BaCl2·H2O (space group Pnma, No. 62), S_Cl center, site 4c at 0.38 0.25 0.83; r2SCAN with HSE06 band edges (remark: further charges may be stable); zero phonon line (electron capture at charge 0) 4.18 eV; relaxation energy (electron capture at charge 0) 1.35 eV; mean phonon energy (electron capture at charge 0) 79 meV; classical barrier to nonradiative capture (electron capture at charge 0) 1.49 eV; emission peak if radiative (electron capture at charge 0) 2.84 eV; emission width at 300 K (electron capture at charge 0) 0.81 eV
CaAs2O6 (space group P-31m, No. 162), Mo_As center; r2SCAN with HSE06 band edges; zero phonon line (hole capture at charge 0) 3.07 eV; relaxation energy (hole capture at charge 0) 0.91 eV; mean phonon energy (hole capture at charge 0) 81 meV; lower bound on the Huang Rhys factor (hole capture at charge 0) 11.2; classical barrier to nonradiative capture (hole capture at charge 0) 1.28 eV; emission peak if radiative (hole capture at charge 0) 2.16 eV
Ag2Ga2TeS3 (space group C2, No. 5), V_Te center; r2SCAN with HSE06 band edges; zero phonon line (hole capture at charge -1) 1.23 eV; relaxation energy (hole capture at charge -1) 0.23 eV; mean phonon energy (hole capture at charge -1) 24 meV; lower bound on the Huang Rhys factor (hole capture at charge -1) 9.5; classical barrier to nonradiative capture (hole capture at charge -1) 1.10 eV; emission peak if radiative (hole capture at charge -1) 1.00 eV
yavapaiite-type BaGe(PO4)2, Al_Ge center; r2SCAN with HSE06 band edges (remark: further charges may be stable); zero phonon line (electron capture at charge 0) 4.90 eV; relaxation energy (electron capture at charge 0) 1.64 eV; mean phonon energy (electron capture at charge 0) 90 meV; lower bound on the Huang Rhys factor (electron capture at charge 0) 18.1; classical barrier to nonradiative capture (electron capture at charge 0) 1.62 eV; emission peak if radiative (electron capture at charge 0) 3.26 eV
Ca3AsCl3 (space group Pm-3m, No. 221), As_Cl center; r2SCAN+rVV10 with HSE06 band edges; zero phonon line (electron capture at charge 0) 1.91 eV; relaxation energy (electron capture at charge 0) 0.47 eV; mean phonon energy (electron capture at charge 0) 26 meV; lower bound on the Huang Rhys factor (electron capture at charge 0) 17.9; classical barrier to nonradiative capture (electron capture at charge 0) 1.11 eV; emission peak if radiative (electron capture at charge 0) 1.44 eV
coesite (SiO2) (space group C2/c), N on O's site, site 8f at 0.21 0.46 0.98; r2SCAN with HSE06 band edges; zero phonon line (electron capture at charge 0) 4.12 eV; relaxation energy (electron capture at charge 0) 1.33 eV; mean phonon energy (electron capture at charge 0) 100 meV; lower bound on the Huang Rhys factor (electron capture at charge 0) 13.3; classical barrier to nonradiative capture (electron capture at charge 0) 1.47 eV; emission peak if radiative (electron capture at charge 0) 2.79 eV
YBi(PO4)2 (space group I-4m2, No. 119), Pb_Bi center; r2SCAN with HSE06 band edges; zero phonon line (electron capture at charge 0) 4.76 eV; relaxation energy (electron capture at charge 0) 1.05 eV; mean phonon energy (electron capture at charge 0) 77 meV; lower bound on the Huang Rhys factor (electron capture at charge 0) 13.6; emission peak if radiative (electron capture at charge 0) 3.71 eV
strontium sulfide (SrS3) (space group Aea2, No. 41), H_i center; r2SCAN+rVV10 with HSE06 band edges; zero phonon line (electron capture at charge 0) 1.73 eV; relaxation energy (electron capture at charge 0) 0.52 eV; mean phonon energy (electron capture at charge 0) 31 meV; lower bound on the Huang Rhys factor (electron capture at charge 0) 16.9; classical barrier to nonradiative capture (electron capture at charge 0) 0.69 eV; emission peak if radiative (electron capture at charge 0) 1.20 eV
luzonite-type In3GaAs4 (space group P-43m, No. 215), V_Ga center; r2SCAN+rVV10 with HSE06 band edges (remark: further charges may be stable); zero phonon line (hole capture at charge -3) 0.32 eV; relaxation energy (hole capture at charge -3) 0.09 eV; emission peak if radiative (hole capture at charge -3) 0.23 eV; emission width at 300 K (hole capture at charge -3) 0.16 eV
barium hafnium titanium oxide (Ba2HfTiO6) (space group P4mm, No. 99), V_Hf center; r2SCAN with HSE06 band edges (remark: further charges may be stable); zero phonon line (electron capture at charge 0) 2.74 eV; relaxation energy (electron capture at charge 0) 1.01 eV; mean phonon energy (electron capture at charge 0) 93 meV; lower bound on the Huang Rhys factor (electron capture at charge 0) 10.9; classical barrier to nonradiative capture (electron capture at charge 0) 0.75 eV; emission peak if radiative (electron capture at charge 0) 1.73 eV
PdGeO4 (space group C2/m, No. 12), V_Ge center; r2SCAN+rVV10 with HSE06 band edges; zero phonon line (hole capture at charge -1) 1.86 eV; relaxation energy (hole capture at charge -1) 0.34 eV; mean phonon energy (hole capture at charge -1) 45 meV; lower bound on the Huang Rhys factor (hole capture at charge -1) 7.6; classical barrier to nonradiative capture (hole capture at charge -1) 1.67 eV; emission peak if radiative (hole capture at charge -1) 1.52 eV
ferroelectric orthorhombic HfO2, Fe_Hf center; r2SCAN with HSE06 band edges; zero phonon line (hole capture at charge -2) 3.60 eV; relaxation energy (hole capture at charge -2) 0.87 eV; mean phonon energy (hole capture at charge -2) 68 meV; lower bound on the Huang Rhys factor (hole capture at charge -2) 12.8; emission peak if radiative (hole capture at charge -2) 2.73 eV
sphalerite (ZnS), As_S center; DFT-HSE06; zero phonon line (electron capture at charge 0) 2.24 eV; relaxation energy (electron capture at charge 0) 0.51 eV; mean phonon energy (electron capture at charge 0) 29 meV; lower bound on the Huang Rhys factor (electron capture at charge 0) 17.4; classical barrier to nonradiative capture (electron capture at charge 0) 1.47 eV; emission peak if radiative (electron capture at charge 0) 1.73 eV
In2AsP (space group P-4m2, No. 115), V_P center; r2SCAN+rVV10 with HSE06 band edges (remark: further charges may be stable); zero phonon line (hole capture at charge -1) 0.62 eV; relaxation energy (hole capture at charge -1) 0.19 eV; mean phonon energy (hole capture at charge -1) 13 meV; lower bound on the Huang Rhys factor (hole capture at charge -1) 14.2; classical barrier to nonradiative capture (hole capture at charge -1) 0.24 eV; emission peak if radiative (hole capture at charge -1) 0.43 eV
lithium tantalum niobium oxide (Li2TaNbO6) (space group R3, No. 146), Nb_Ta center; r2SCAN with HSE06 band edges (remark: further charges may be stable); zero phonon line (electron capture at charge +3) 4.09 eV; relaxation energy (electron capture at charge +3) 1.34 eV; mean phonon energy (electron capture at charge +3) 80 meV; lower bound on the Huang Rhys factor (electron capture at charge +3) 16.8; classical barrier to nonradiative capture (electron capture at charge +3) 1.42 eV; emission peak if radiative (electron capture at charge +3) 2.76 eV
β-Ga2O3, W_Ga center, site 4i at 0.34 0 0.19; DD-RSH-CAM; zero phonon line (electron capture at charge +3) 3.29 eV; relaxation energy (electron capture at charge +3) 1.17 eV; mean phonon energy (electron capture at charge +3) 87 meV; lower bound on the Huang Rhys factor (electron capture at charge +3) 13.5; classical barrier to nonradiative capture (electron capture at charge +3) 0.96 eV; emission peak if radiative (electron capture at charge +3) 2.12 eV
barium yttrium telluride (BaY2Te4) (space group Pnma, No. 62), Te_i center; r2SCAN+rVV10 with HSE06 band edges (remark: further charges may be stable); zero phonon line (hole capture at charge -2) 1.25 eV; relaxation energy (hole capture at charge -2) 0.66 eV; emission peak if radiative (hole capture at charge -2) 0.59 eV; emission width at 300 K (hole capture at charge -2) 0.44 eV
Li2HfO3 (space group C2/c), F on O's site, site 8f at 0.23 0.42 0.51; r2SCAN with HSE06 band edges (remark: further charges may be stable); zero phonon line (hole capture at charge 0) 5.34 eV; relaxation energy (hole capture at charge 0) 1.37 eV; mean phonon energy (hole capture at charge 0) 65 meV; lower bound on the Huang Rhys factor (hole capture at charge 0) 21.2; classical barrier to nonradiative capture (hole capture at charge 0) 2.89 eV; emission peak if radiative (hole capture at charge 0) 3.97 eV
hafnium sulfide (HfS3) (space group Cmcm, No. 63), V_S center, site 8g at 0.2 0.91 0.25; r2SCAN+rVV10 with HSE06 band edges; zero phonon line (hole capture at charge -2) 1.31 eV; relaxation energy (hole capture at charge -2) 0.52 eV; mean phonon energy (hole capture at charge -2) 26 meV; lower bound on the Huang Rhys factor (hole capture at charge -2) 20.0; classical barrier to nonradiative capture (hole capture at charge -2) 0.30 eV; emission peak if radiative (hole capture at charge -2) 0.79 eV
alpha-Si3N4 (space group P31c), N on Si's site, site 6c at 0.08 0.51 0; DFT-HSE06 (remark: further charges may be stable); zero phonon line (electron capture at charge 0) 3.23 eV; relaxation energy (electron capture at charge 0) 0.51 eV; mean phonon energy (electron capture at charge 0) 127 meV; classical barrier to nonradiative capture (electron capture at charge 0) 3.64 eV; emission peak if radiative (electron capture at charge 0) 2.72 eV; emission width at 300 K (electron capture at charge 0) 0.60 eV
BaLa2PdO5 (space group P4/mbm), K on Ba's site; r2SCAN with HSE06 band edges (remark: further charges may be stable); zero phonon line (electron capture at charge 0) 3.62 eV; relaxation energy (electron capture at charge 0) 0.71 eV; mean phonon energy (electron capture at charge 0) 66 meV; lower bound on the Huang Rhys factor (electron capture at charge 0) 10.9; classical barrier to nonradiative capture (electron capture at charge 0) 2.96 eV; emission peak if radiative (electron capture at charge 0) 2.91 eV
magnesium mercury sulfide (Mg3HgS4) (space group P-43m, No. 215), N_S center; r2SCAN with HSE06 band edges; zero phonon line (electron capture at charge 0) 2.13 eV; relaxation energy (electron capture at charge 0) 0.62 eV; mean phonon energy (electron capture at charge 0) 37 meV; lower bound on the Huang Rhys factor (electron capture at charge 0) 16.7; classical barrier to nonradiative capture (electron capture at charge 0) 0.91 eV; emission peak if radiative (electron capture at charge 0) 1.51 eV
indium aluminum nitride (InAlN2) (space group Pmc2_1, No. 26), C_N center, site 2a at 0 0.19 0.59; r2SCAN with HSE06 band edges; zero phonon line (electron capture at charge 0) 1.29 eV; relaxation energy (electron capture at charge 0) 0.45 eV; mean phonon energy (electron capture at charge 0) 59 meV; lower bound on the Huang Rhys factor (electron capture at charge 0) 7.6; classical barrier to nonradiative capture (electron capture at charge 0) 0.39 eV; emission peak if radiative (electron capture at charge 0) 0.84 eV
CaZr2TeO8 (space group Cmmm, No. 65), Te_Zr center; r2SCAN with HSE06 band edges (remark: further charges may be stable); zero phonon line (electron capture at charge +1) 2.18 eV; relaxation energy (electron capture at charge +1) 1.11 eV; mean phonon energy (electron capture at charge +1) 64 meV; lower bound on the Huang Rhys factor (electron capture at charge +1) 17.3; classical barrier to nonradiative capture (electron capture at charge +1) 0.25 eV; emission peak if radiative (electron capture at charge +1) 1.06 eV